Computed values

Crystal & Space group & System & Method & Remark & Result \\
\hline
LaY3O6 & C2 & interstitial La, in the growth that favours it most & r2SCAN with HSE06 band edges & - & formation energy (charge -3, Fermi level at VBM) 20.55 eV \\
titanium tin oxide Ti$_2$SnO$_6$ & P-31m, #162 & V$_{Ti}$ defect, in the growth that favours it most & r2SCAN with HSE06 band edges & further charges may be stable & formation energy (charge +2, Fermi level at VBM) 5.07 eV; formation energy (charge +1, Fermi level at VBM) 5.12 eV; formation energy (charge 0, Fermi level at VBM) 6.48 eV; formation energy (charge -1, Fermi level at VBM) 7.90 eV; formation energy (charge -2, Fermi level at VBM) 9.28 eV; formation energy (charge -3, Fermi level at VBM) 11.11 eV \\
β-aluminium fluoride & - & V$_{F}$ defect, site 8g at 0.22 0.73 0.25, in the growth that favours it most & r2SCAN with HSE06 band edges & - & formation energy (charge +1, Fermi level at VBM) -5.13 eV; formation energy (charge 0, Fermi level at VBM) 2.10 eV; formation energy (charge -1, Fermi level at VBM) 9.99 eV \\
Ag$_2$CdSe$_4$Si & I-42m, #121 & V$_{Si}$ defect, in the growth that favours it most & r2SCAN+rVV10 with HSE06 band edges & - & formation energy (charge +2, Fermi level at VBM) 1.49 eV; formation energy (charge +1, Fermi level at VBM) 1.93 eV; formation energy (charge -3, Fermi level at VBM) 5.55 eV \\
Al$_{3}$O$_{8}$Pb$_{2}$Sm & Pn$\bar{3}$m, cubic & point defect V$_{\mathrm{O}}$, site 8e at 0.14 0.14 0.14, in the growth that favours it most & r2SCAN with HSE06 band edges & The perfect crystal gains by a distortion that a defect or a carrier set off in another calculation, so it is probably unstable at 0 K, and these numbers are for the undistorted form & formation energy (charge +2, Fermi level at VBM) -2.60 eV; formation energy (charge +1, Fermi level at VBM) -0.67 eV; formation energy (charge 0, Fermi level at VBM) 1.67 eV; formation energy (charge -1, Fermi level at VBM) 5.48 eV; formation energy (charge -2, Fermi level at VBM) 9.60 eV \\
B$_{15}$BaK$_7$O$_{30}$Y$_2$ & R32, #155 & Sr$_{K}$ defect, site 9d at 0.49 0 0, in the growth that favours it most & r2SCAN with HSE06 band edges & further charges may be stable & formation energy (charge +1, Fermi level at VBM) -4.07 eV \\
defect chalcopyrite Al$_2$HgSe$_4$ & - & Al$_{Hg}$ defect, in the growth that favours it most & r2SCAN with HSE06 band edges & further charges may be stable & formation energy (charge +1, Fermi level at VBM) -1.51 eV \\
alpha-arsenic tritelluride & C2/m, #12 & V$_{As}$ defect, site 4i at 0.12 0 0.44, in the growth that favours it most & r2SCAN+rVV10 with HSE06 band edges & From another starting structure this defect rearranged the whole cell, so a lower form exists, its energies are upper limits, and its levels may be wrong & formation energy (charge +3, Fermi level at VBM) 0.57 eV; formation energy (charge +1, Fermi level at VBM) 0.46 eV; formation energy (charge -1, Fermi level at VBM) 1.44 eV; formation energy (charge -2, Fermi level at VBM) 1.87 eV; formation energy (charge -3, Fermi level at VBM) 2.05 eV \\
α-dibismuth trimolybdenum dodecaoxide & - & Bi$_{Mo}$ defect, site 4e at 0.04 0.61 0.42, in the growth that favours it most & r2SCAN with HSE06 band edges & - & formation energy (charge +2, Fermi level at VBM) 3.47 eV; formation energy (charge 0, Fermi level at VBM) 4.33 eV; formation energy (charge -1, Fermi level at VBM) 5.22 eV \\
strontium gallium oxide Sr$_5$Ga$_6$O$_{14}$ & P2$_1$/c, #14 & V$_{Ga}$ defect, site 4e at 0.39 0.06 0.21, in the growth that favours it most & r2SCAN with HSE06 band edges & further charges may be stable & formation energy (charge +3, Fermi level at VBM) 1.35 eV; formation energy (charge +2, Fermi level at VBM) 1.74 eV; formation energy (charge +1, Fermi level at VBM) 2.57 eV; formation energy (charge 0, Fermi level at VBM) 4.16 eV; formation energy (charge -1, Fermi level at VBM) 5.68 eV; formation energy (charge -2, Fermi level at VBM) 8.19 eV \\
stibioclaudetite (AsO$_3$Sb) & P2$_1$/c, #14 & Sb$_{i}$ defect, in the growth that favours it most & r2SCAN+rVV10 with HSE06 band edges & - & formation energy (charge -3, Fermi level at VBM) 14.97 eV \\
C$_3$In$_2$N$_6$ & R-3c, #167 & N$_{In}$ defect, in equilibrium with the phases into which the crystal would decompose & r2SCAN with HSE06 band edges & - & formation energy (charge +2, Fermi level at VBM) 6.61 eV; formation energy (charge +1, Fermi level at VBM) 7.07 eV; formation energy (charge 0, Fermi level at VBM) 7.14 eV; formation energy (charge -1, Fermi level at VBM) 9.03 eV; formation energy (charge -2, Fermi level at VBM) 11.87 eV \\
beta-Li3PO4 & Pmn21 & Mn on Li's site, site 4b at 0.25 0.33 0.5, in the growth that favours it most & r2SCAN with HSE06 band edges & further charges may be stable & formation energy (charge +3, Fermi level at VBM) -4.08 eV; formation energy (charge +2, Fermi level at VBM) -4.59 eV; formation energy (charge +1, Fermi level at VBM) -3.41 eV; formation energy (charge 0, Fermi level at VBM) 2.69 eV; formation energy (charge -1, Fermi level at VBM) 8.77 eV; formation energy (charge -2, Fermi level at VBM) 16.36 eV \\
GeSc$_2$Te$_4$ & C2/m, #12 & N$_{Te}$ defect, site 4i at 0.12 0 0.46, in the growth that favours it most & r2SCAN+rVV10 with HSE06 band edges & - & formation energy (charge 0, Fermi level at VBM) 1.33 eV; formation energy (charge -1, Fermi level at VBM) 1.34 eV \\
Ag$_2$B$_2$S$_3$Se & C2, #5 & Se$_{S}$ defect, site 2b at 0 0.3 0.5, in the growth that favours it most & r2SCAN with HSE06 band edges & - & formation energy (charge 0, Fermi level at VBM) -0.05 eV; formation energy (charge -1, Fermi level at VBM) 2.68 eV; formation energy (charge -2, Fermi level at VBM) 5.49 eV \\
cubic indium(III) oxide & - & Cu$_{i}$ defect, in the growth that favours it most & r2SCAN with HSE06 band edges & - & formation energy (charge 0, Fermi level at VBM) 2.68 eV \\